| Crystal | Symmetry | Functional | Result |
|---|---|---|---|
| Pb7GdTh7CmCl48 | P3 | r2SCAN+rVV10 | volume of the unit cell (64 atoms) 1972 Å³; volume per atom 30.81 Å³ |
| ordered Sn$_{0.5}$Ge$_{0.5}$O$_2$ | I4$_1$/a | PBEsol | volume of the unit cell 249.4 Å³; number of atoms in the cell 24 |
| B1 Be1 Mg1 N1 | P$\bar{3}$m1 | r²SCAN | volume of the unit cell (Z = 2) 66.88 Å³ |
| simple cubic Bi | Pm$\bar{3}$m | SevenNet-l3i5 (machine-learned potential) | volume of the unit cell (1 atom) 35.18 Å³ |
| InGaAl4P2As4 | C2/m | r²SCAN | volume of the unit cell (24 atoms) 440.6 Å³ |
| Ba5 Bi3 O1 | I4/mcm | r2SCAN+rVV10 | volume of the unit cell 1380 Å³; number of atoms in the cell 36; volume per atom 38.32 Å³ |
| Co2 Fe3 Mn3 Zr4 | R$\bar{3}$m | r²SCAN | volume of the unit cell (hexagonal axes) 548.6 Å³; number of atoms in the cell 36; volume per atom 15.24 Å³ |
| Mg2 O3 Zn1 | Pmmm | PBEsol | volume of the unit cell (Z = 2) 113.7 Å³ |
| Co1 Nb4 Ru1 Ta4 | Cmmm | PET-OMat-S (machine-learned potential) | volume of the unit cell (20 atoms) 340.9 Å³; volume per atom 17.04 Å³ |
| Ce1 Ru3 Y3 | R3m | r²SCAN | volume of the unit cell (hexagonal axes, 21 atoms) 460.1 Å³; volume per atom 21.91 Å³ |
| SnSiGe2 | P-4m2 | MS2 | volume of the unit cell 98.54 Å³; number of atoms in the cell 4; volume per atom 24.64 Å³ |
| Rh2 Sm2 Sn1 | P4/mbm | r²SCAN | volume of the unit cell 217.9 Å³; number of formula units Z 2; volume per atom 21.79 Å³ |
| Zn2CdGe3As6 | C2 | HSE06 | volume of the unit cell 567.0 Å³; number of formula units Z 2 |
| MgGeTl2In2O8 | Cm | PBEsol | volume of the unit cell (Z = 2) 402.0 Å³ |
| Cu2 Hg1 S3 Se1 Sn1 | Cm | r²SCAN | volume of the unit cell 353.6 Å³; number of formula units Z 2 |
| rhombohedral Sb | - | optB88-vdW | volume of the unit cell (hexagonal axes, 6 atoms) 198.8 Å³ |